Simulation summary

* tetragonal GaAlSb2 (I-42d), gallium vacancy: r²SCAN+rVV10 with HSE06 band edges (remark: further charges may be stable) (−/+) charge transition level above the VBM 0.08 eV, (−/+) charge transition level below the CBM 1.33 eV, (2−/−) charge transition level above the VBM 0.41 eV, (2−/−) charge transition level below the CBM 1.01 eV, (3−/2−) charge transition level above the VBM 0.70 eV, (3−/2−) charge transition level below the CBM 0.71 eV
* aragonite-type PbCO3, hydrogen at an interstitial site: HSE (−/+) charge transition level above the VBM 3.17 eV, (−/+) charge transition level below the CBM 1.46 eV
* baddeleyite (ZrO2), complex formed by aluminum at the zirconium position and nitrogen at the oxygen position: PBE0 (remark: Al_Zr–N_O(+6) has rearranged away from the named sites; Al_Zr–N_O(+6) may not be converged; Al_Zr–N_O(+4) has rearranged away from the named sites) (4+/6+) charge transition level above the VBM 1.22 eV
* Zn2TiO4 (P4322), Ti vacancy: r²SCAN with HSE06 band edges (remark: further charges may be stable) (3−/2−) charge transition level above the VBM 1.81 eV, (3−/2−) charge transition level below the CBM 2.35 eV, (4−/3−) charge transition level above the VBM 2.16 eV, (4−/3−) charge transition level below the CBM 2.00 eV
* 15R-SiC, silicon vacancy, site 3a at 0 0 0.27: HSE (+/2+) charge transition level above the VBM 1.34 eV, (+/2+) charge transition level below the CBM 1.52 eV, (2−/−) charge transition level above the VBM 2.51 eV, (2−/−) charge transition level below the CBM 0.35 eV, (3−/2−) charge transition level above the VBM 2.79 eV, (3−/2−) charge transition level below the CBM 0.06 eV
* monoclinic Cu2Al2Se3S (C2), nitrogen at the selenium position, site 4c at 0.25 0.73 0.75: HSE (remark: further charges may be stable) (−/0) charge transition level above the VBM 0.31 eV, (−/0) charge transition level below the CBM 2.16 eV
* a-WO (atomic ratio W:O = 25:75), nitrogen at the oxygen position, mean over sites: r²SCAN (remark: the same calculation in HSE06 failed its lab check; a learned potential made the glass) (0/+) charge transition level above the VBM 2.02 eV, (−/0) charge transition level above the VBM 1.15 eV, (−/+) charge transition level above the VBM 1.58 eV
* triclinic Au3ScO6 (P-1), interstitial gold: r²SCAN with HSE06 band edges (remark: further charges may be stable) (2+/3+) charge transition level above the VBM 0.55 eV, (2+/3+) charge transition level below the CBM 1.99 eV, (+/2+) charge transition level above the VBM 0.70 eV, (+/2+) charge transition level below the CBM 1.84 eV, (0/+) charge transition level above the VBM 1.03 eV, (0/+) charge transition level below the CBM 1.51 eV
* monoclinic HfO2 (P21/c), complex formed by aluminum at the hafnium position and hydrogen at an interstitial site: r²SCAN (0/+) charge transition level above the VBM -0.17 eV, (2−/0) charge transition level above the VBM 3.61 eV
* α-Al2O3, complex formed by germanium at the aluminum position and magnesium at the aluminum position: r²SCAN (remark: some electrons of Ge_Al–Mg_Al(-3) may be the host's own) (3−/2−) charge transition level above the VBM 7.26 eV
* Cu2HgSiS4 (Pmn21), S vacancy, site 2a at 0 0.36 0.09: r²SCAN with HSE06 band edges (−/0) charge transition level above the VBM 1.53 eV, (−/0) charge transition level below the CBM 0.11 eV
* monoclinic Ga2O3, complex formed by calcium at the gallium position and the gallium vacancy: r²SCAN (remark: Ca_Ga–v_Ga(-3) may not be converged; Ca_Ga–v_Ga(-4) may not be converged; Ca_Ga–v_Ga can rearrange into a lower defect) (4−/3−) charge transition level above the VBM 1.71 eV
* monoclinic Sb2S3 (C2/m), antisite antimony on the sulfur sublattice, site 4i at 0.43 0 0.15: HSE (−/+) charge transition level above the VBM 1.38 eV, (−/+) charge transition level below the CBM 0.38 eV
* tetragonal SrLa2S2F4 (I4/mmm), lanthanum vacancy: HSE (+/3+) charge transition level above the VBM 0.66 eV, (+/3+) charge transition level below the CBM 2.08 eV, (−/+) charge transition level above the VBM 1.28 eV, (−/+) charge transition level below the CBM 1.47 eV, (3−/−) charge transition level above the VBM 1.57 eV, (3−/−) charge transition level below the CBM 1.18 eV
* monoclinic AlV3O9 (C2/c), antisite aluminum on the vanadium sublattice, site 4e at 0 0.49 0.25: r²SCAN with HSE06 band edges (remark: further charges may be stable) (−/+) charge transition level above the VBM 1.32 eV, (−/+) charge transition level below the CBM 2.58 eV, (2−/−) charge transition level above the VBM 2.70 eV, (2−/−) charge transition level below the CBM 1.20 eV
* BiRuSe (P21/c), Sb on Se's site: HSE (−/0) charge transition level above the VBM 0.00 eV, (−/0) charge transition level below the CBM 0.94 eV